Simulation summary

## magnesium zinc sulfide Mg$_{2}$ZnS$_{3}$ (Cc), Li atom occupying a Mg lattice site
derived from HSE06, and from the study of a defect (r²SCAN, against HSE06's band edges, with one trapped carrier's self-interaction removed) results
distance from the dopant's acceptor transition level to the nearer of the VBM and CBM: 0.98 eV